Simulation summary

With HSE06 hybrid DFT, we obtain for InGa5N6 [P-4m2] a net magnetic moment of 0.00 μB per formula unit.
With GGA-PBE, we obtain for potassium pyrosulfate [Cm] a net moment per formula unit of 0.00 μB.
With r2SCAN meta-GGA, we obtain for VNi15Cu4 [P4/mmm] a magnetic moment per formula unit of 6.42 μB.
With r2SCAN+rVV10, we obtain for TiZn2PbO6 [R3] a total magnetic moment per formula unit of 0.00 μB.
Calculations on Cu2FeSnS4 [I-42m] with DFT-LDA (remark: other calculations of this phase find no net moment) yield a magnetic moment of 3.45 μB per formula unit.
With r2SCAN+D3(BJ), we obtain for TaHfVTe6 [R3] (remark: another spin order may be lower) a total magnetic moment per formula unit of 2.19 μB.
With DFT-LDA, we obtain for InVSe4 [P2/m] a magnetic moment of 0.00 μB/formula unit.
With TM, we obtain for iron monosilicide [P6/mmm] (remark: other calculations of this phase find no net moment) a magnetic moment per formula unit of 1.21 μB.
With r2SCAN meta-GGA, we obtain for PdFe3 [P4/mmm] a total magnetization per formula unit of 9.1 Bohr magnetons.
Calculations on MnP-type NiSi [Pnma] with r2SCAN+rVV10 yield a net moment per formula unit of 0.00 μB.
Calculations on Sn2VI6 [C2/m] with PBEsol+SOC yield a magnetic moment per formula unit of 3.00 μB.
With r2SCAN meta-GGA, we obtain for Au2Zn7S8 [F-43m] a net moment per formula unit of 0.00 μB.
Calculations on CsKRuF6 [F-43m] with DFT-LDA (remark: another spin order may be lower) yield a magnetic moment of 2.00 μB per formula unit.
With r2SCAN meta-GGA, we obtain for AcAl4 [I4/mmm] a total magnetic moment of 0.00 μB per formula unit.
Calculations on CoBiO2S [Pmm2] with optB88-vdW yield a total magnetization per formula unit of 0.00 Bohr magnetons.
Calculations on Mn4Sc3Ge4 [Immm] with r2SCAN meta-GGA yield a magnetic moment of 0.00 μB per formula unit.
Calculations on ZrCrSe4 [P2/m] with HSE06 hybrid DFT yield a total spin moment of 2.48 μB/formula unit.
Calculations on MoMnAs2 [P63/mmc] with r2SCAN meta-GGA yield a total magnetization of 0.00 μB per formula unit.
Calculations on SnPdBa2 [Amm2] with r2SCAN meta-GGA yield a net moment per formula unit of 0.00 μB.
With r2SCAN meta-GGA, we obtain for CuSr2O2F2 [Cmce] a total magnetic moment per formula unit of 0.00 μB.
Calculations on Pd6NbLi [P4/mmm] with r2SCAN meta-GGA yield a total magnetic moment of 0.00 μB/formula unit.
With GGA-PBEsol, we obtain for Pt2LaSi2 [P4/nmm] a total magnetization of 0.00 μB per formula unit.
Calculations on IrTe7Se32 [P1] with r2SCAN+rVV10 (remark: the magnetic order is undecided) yield a magnetic moment per formula unit of 0.99 μB.
With optB86b-vdW, we obtain for W2Si [I4/mcm] a net moment per formula unit of 0.00 μB.